First-principles data

HSE06 run on Na2P2S6 (space group P21/m) finished: high-frequency dielectric constant = 3.79, refractive index = 1.95, birefringence Δn = 0.262, below-gap reflectance = 0.103, electronic polarisability = 27.7 Å³ per formula unit
r2SCAN run on PtMg (space group P4/mmm) finished: modulus of elasticity in shear = 66.8 GPa, modulus of elasticity in tension = 172 GPa, Poisson's ratio σ = 0.29, density ρ = 11.8 g cm⁻³, bulk modulus = 137 GPa, universal anisotropy factor AU = 0.76
r2SCAN run on Y4MgAg5 (space group P4/mmm) finished: free-carrier plasma energy without interband screening = 4.51 eV, smallest principal Drude plasma energy ħω_p = 4.17 eV, lowest plasmon energy = 11.22 eV, localised surface plasmon Q factor (−ε1/ε2) for 633 nm light = 0.56, percentage of solar radiation absorbed by an opaque slab = 36 %, visible light transmittance of a 10 nm film = 42 %
r2SCAN+rVV10 with HSE06 band edges run on cubic NaCl(110)/rhombohedral BaGeF6(11-20) interface finished: valence band offset of NaCl with respect to BaGeF6 = 2.90 eV, conduction band offset of NaCl with respect to BaGeF6 = 1.03 eV